Crystal, Symmetry, Theory, Result
KRhNp2S4, #63, r²SCAN, E above hull 73 meV/atom; E_coh per atom 5.03 eV atom⁻¹; DOS at EF 0.29 per eV per atom; bare electronic specific heat coefficient γ 5.52 mJ/(mol K²); mass density 6.59 g/cm^3; SOC-corrected formation energy -1.640 eV atom⁻¹
Hf3Fe2Ir, P4/mmm, r²SCAN, E above hull 85 meV/atom; E_coh per atom 6.37 eV atom⁻¹; DOS at EF 0.40 per eV per atom; bare electronic specific heat coefficient γ 5.70 mJ/(mol K²); mass density 14.33 g/cm^3; SOC-corrected formation energy -0.457 eV atom⁻¹
CoNiGa2, #225, r²SCAN, E above hull 33 meV/atom; E_coh per atom 4.05 eV atom⁻¹; DOS at EF 0.23 per eV per atom; bare electronic specific heat coefficient γ 2.16 mJ/(mol K²); mass density 8.94 g/cm^3
Sc2PtGe2, #12, r²SCAN, E above hull 31 meV/atom; E_coh per atom 5.32 eV atom⁻¹; DOS at EF 0.64 per eV per atom; bare electronic specific heat coefficient γ 7.55 mJ/(mol K²); mass density 7.83 g/cm^3; SOC-corrected formation energy -1.011 eV atom⁻¹
Ca3RhIn3Sn2, #189, r²SCAN, E above hull 30 meV/atom; E_coh per atom 3.46 eV atom⁻¹; DOS at EF 0.63 per eV per atom; bare electronic specific heat coefficient γ 13.32 mJ/(mol K²); mass density 5.92 g/cm^3; SOC-corrected formation energy -0.637 eV atom⁻¹
Sr2ScAu4Ga3, #115, r²SCAN, E above hull 93 meV/atom; E_coh per atom 3.65 eV atom⁻¹; DOS at EF 0.45 per eV per atom; bare electronic specific heat coefficient γ 10.6 mJ/(mol K²); mass density 9.14 g/cm^3; SOC-corrected formation energy -0.692 eV atom⁻¹
Ti2TaS6, #12, r2SCAN+rVV10, E above hull 10 meV/atom; E_coh per atom 5.48 eV atom⁻¹; DOS at EF 0.36 per eV per atom; bare electronic specific heat coefficient γ 7.56 mJ/(mol K²); mass density 4.36 g/cm^3; SOC-corrected formation energy -1.409 eV atom⁻¹
Ni2PdPt2, #12, r²SCAN, E above hull 49 meV/atom; E_coh per atom 5.01 eV atom⁻¹; DOS at EF 0.89 per eV per atom; bare electronic specific heat coefficient γ 10.55 mJ/(mol K²); mass density 15.01 g/cm^3; SOC-corrected formation energy -0.055 eV atom⁻¹
Sc2MgTiC, P4/mmm, r²SCAN, E above hull 77 meV/atom; E_coh per atom 4.78 eV atom⁻¹; DOS at EF 0.57 per eV per atom; bare electronic specific heat coefficient γ 6.70 mJ/(mol K²); mass density 3.19 g/cm^3
Ca7Ag3N2, #65, r²SCAN, E above hull 42 meV/atom; E_coh per atom 3.29 eV atom⁻¹; DOS at EF 0.57 per eV per atom; bare electronic specific heat coefficient γ 16.2 mJ/(mol K²); mass density 3.72 g/cm^3
Ti2Co4Ga3, P-3m1, r²SCAN, E above hull 80 meV/atom; E_coh per atom 4.48 eV atom⁻¹; DOS at EF 0.35 per eV per atom; bare electronic specific heat coefficient γ 7.38 mJ/(mol K²); mass density 7.79 g/cm^3
Y3PdAg, #2, r²SCAN, E above hull 91 meV/atom; E_coh per atom 4.28 eV atom⁻¹; DOS at EF 0.86 per eV per atom; bare electronic specific heat coefficient γ 10.15 mJ/(mol K²); mass density 6.28 g/cm^3